Bi2Pb3Po2S4 (#166) by HSE06+D3 → net magnetic moment 0.00 μB per atom
ScIr2Zn (P4/mmm) by r²SCAN → reflectance (450 nm) 47 %, reflectance (550 nm) 53 %, reflectance (633 nm) 55 %, reflectance (650 nm) 54 %
Al2Gd3 (#136) by r²SCAN → plasma frequency 1.86 eV, rms Fermi velocity 2.58 ×10⁵ m/s, resistivity times mean free path 40.0 ×10⁻¹⁶ Ω m², lowest plasma frequency 1.62 eV, highest plasma frequency 2.27 eV, resistivity times mean free path along best axis 30.5 ×10⁻¹⁶ Ω m²
Cu3Si2O7 (#164) by r2SCAN+U → net magnetic moment 0.00 μB per atom
Sn3Bi2Se6 (#166) by r2SCAN+rVV10 → shear modulus 25 GPa, Young's modulus 62 GPa
(001) CuRhCa3 surface (#59), film 12.9 angstroms in thickness by rev-vdW-DF2 → work function 3.39 eV
Ba4Sr3Au (P4/mmm) by r²SCAN → states at Fermi level with spin-orbit coupling 0.81 per eV per atom
Sr2PbV2O8 (R3m) by r²SCAN → mean Bader basin volume (Sr) 16.7 Å³, mean Bader basin volume (Pb) 19.5 Å³, mean Bader basin volume (V) 7.3 Å³, mean Bader basin volume (O) 14.7 Å³
NbTi5C3 (#12) by r²SCAN → volume 13.3 Å³ per atom
InZn3Ba4 (#139) by r²SCAN → states at the Fermi level per eV per atom of its element (Ba 5d) 0.77, states at the Fermi level per eV per atom of its element (Zn 3d) 0.004, states at the Fermi level per eV per atom of its element (In 5s) 0.047, states at the Fermi level per eV per atom of its element (In 5p) 1.15
CsLuB4H16 (#88) by r²SCAN → hole mass (in the ab plane) 11 m_e, hole mass (along c) 8.0 m_e
orthorhombic LaYO3 (Pnma), +1.2% biaxial strain in the (001) plane by r2SCAN+D3(BJ)-ATM → mean electronic relative permittivity 4.237, long-wavelength refractive index (mean over directions) 2.058
VPbLiO5 (#15) by r²SCAN → formation energy -1.92 eV per atom
CoSrC (#14) by r²SCAN → states at the Fermi level per eV per atom of its element (Sr 4d) 0.12, states at the Fermi level per eV per atom of its element (Co 3d) 0.18, states at the Fermi level per eV per atom of its element (C 2p) 0.059
AgCa12Sr3 (#123) by r²SCAN → magnetisation 0.021 T, spin polarisation at Fermi level -9 %
AlPSeS3 (#1) by r²SCAN → hole mass (at 13° from [1−11]) 0.94 m_e, hole mass (at 16° from [1−1−1]) 1.5 m_e, hole mass (at 23° from [111]) 2.3 m_e
LaPb2RbBr8 (#10) by HSE06 → calculated band gap 3.82 eV
Al4PAsSb2 (#121) by LDA → mean electron effective mass 0.19 electron masses
Pr2WC2 (P42/mnm) by r²SCAN (remark: 4f levels left out) → calculated band gap 0.00 eV
C10H7F2MnO2 (P-1) by r2SCAN+rVV10 → mean electron effective mass 3.40 electron masses
ThAgTlSe3 (#63) by r2SCAN+rVV10 → electron density of states mass 0.83 m_e, effective density of conduction states at 300 K 1.9e+19 per cm³, distance to the next conduction band 0.19 eV, hole mass 1.6 m_e, hole density of states mass 2.5 m_e, effective density of valence states at 300 K 9.8e+19 per cm³
ZnBa3S4 (#167) by MACE-MPA-0 (machine-learned potential) → lowest optical phonon at the zone centre (negative if imaginary) 55.63 cm⁻¹
InRbFr2I6 (#225) by r2SCAN+rVV10 shifted to the HSE06 gap → refractive index at long wavelengths 1.89, electronic permittivity 3.59, refractive index at 589 nm 1.97, onset of direct absorption at 1 per μm 2.85 eV, calculated onset above band gap 0.41 eV, onset of direct absorption at 10 per μm 3.47 eV
Bi2Na5K (#156) by r2SCAN+rVV10 → energy above hull 22 meV/atom, cohesive energy 1.95 eV/atom, density 3.65 g/cm³, formation energy with spin-orbit coupling -0.481 eV/atom
RuZr4N2 (#63) by r²SCAN → volume 15.5 Å³ per atom
X1-La2SiO5 (010) on top of orthorhombic GeS (100) by r2SCAN+rVV10 with HSE06 band edges → valence offset (film less substrate) -2.42 eV, conduction offset (film less substrate) 2.13 eV
SrTe3O8 (#84), substitutional S on the O site (S_{O}), Wyckoff site 8k, x = 0.19, y = 0.59, z = 0.19, growth conditions minimizing the defect formation energy by r2SCAN with HSE06 band edges (remark: further charges may be stable) → formation energy with Fermi level at valence band top (charge +2) 2.98 eV, formation energy with Fermi level at valence band top (charge +1) 3.97 eV, formation energy with Fermi level at valence band top (charge 0) 4.94 eV
SnPtSc2 (#123) by r²SCAN → field gradient Vzz (Sc) 0.41 ×10²¹ V/m², field gradient's asymmetry (Sc) 0.00, quadrupole coupling size (Sc) 2.20 MHz, highest NQR line (Sc) 0.472 MHz, field gradient Vzz (Sn) -15.8 ×10²¹ V/m², field gradient's asymmetry (Sn) 0.00
AlGaCuMn (#47) by r²SCAN → electrons per atom (filled shells, Mn 3d) 5.8, band centre from the Fermi level (filled shells, Mn 3d) -2.64 eV, electrons per atom (filled shells, Cu 3d) 9.7, band centre from the Fermi level (filled shells, Cu 3d) -3.69 eV, electrons per atom (filled shells, Ga 4s) 1.1, band centre from the Fermi level (filled shells, Ga 4s) -7.50 eV
Sn4Pt3RhSr2 (#115) by r²SCAN → colour CIELAB (L*) 81, colour CIELAB (a*) 1, colour CIELAB (b*) 11, colour CIELAB (C*) 11
Ag3Mg6Ba2 (#189) by r²SCAN → interband ε2 (0.5 eV) 96, interband ε2 (0.75 eV) 52, interband ε2 (1 eV) 37, interband ε2 (1.25 eV) 28, interband ε2 (1.5 eV) 18, interband ε2 (2 eV) 8.8
RaAs (#189) by r2SCAN+rVV10 → energy above hull 14 meV/atom, cohesive energy 3.51 eV/atom, density 6.44 g/cm³, formation energy with spin-orbit coupling -1.142 eV/atom